DFT results

monoclinic CuNaRbAs [P21/m, monoclinic] was studied in r2SCAN, where its conventional cell volume equals 221.1 Å³, its number of atoms in the cell equals 8 and its volume per atom equals 27.63 Å³.
Within r2SCAN, rhombohedral Cd2LaSbO6 [R3, rhombohedral] is found to have a conventional cell volume (hexagonal axes) of 405.0 Å³ and a number of atoms in the cell of 30.
Within r2SCAN, ReGaGe [I4mm] is found to have a conventional cell volume of 86.46 Å³ and a number of formula units Z of 2.
Within r2SCAN, MoNi6Ga [P4/mmm] is found to have a conventional cell volume (Z = 1) of 90.48 Å³ and a volume per atom of 11.31 Å³.
orthorhombic Ga6PtNi3La [Amm2, orthorhombic] was studied in HSE06, where its conventional cell volume equals 343.8 Å³ and its number of formula units Z equals 2.
cubic PbSnCa6NF [F-43m, cubic] was studied in B3PW91, where its conventional cell volume (Z = 4) equals 956.5 Å³ and its volume per atom equals 23.91 Å³.
Within PBE+D3(BJ), hexagonal WSeTe [P-6m2, hexagonal] is found to have a conventional cell volume (6 atoms) of 131.1 Å³ and a volume per atom of 21.86 Å³.
Within r2SCAN, hexagonal In2AlP3 [P6322, hexagonal] is found to have a conventional cell volume (12 atoms) of 234.2 Å³ and a volume per atom of 19.51 Å³.
Within r2SCAN, trigonal Al4Co2Ca4Si9 [P-3m1, trigonal] is found to have a conventional cell volume (19 atoms) of 369.7 Å³ and a volume per atom of 19.46 Å³.
Within r2SCAN, Sc17SnSe18S18 [P1] is found to have a conventional cell volume of 2345 Å³, a number of formula units Z of 2 and a volume per atom of 21.71 Å³.
Within OFR2, SrClBr [P21/m] is found to have a conventional cell volume of 188.1 Å³, a number of atoms in the cell of 6 and a volume per atom of 31.34 Å³.
Within r2SCAN, orthorhombic TaScN2O [Fmm2, orthorhombic] is found to have a conventional cell volume of 508.4 Å³, a number of formula units Z of 8 and a volume per atom of 12.71 Å³.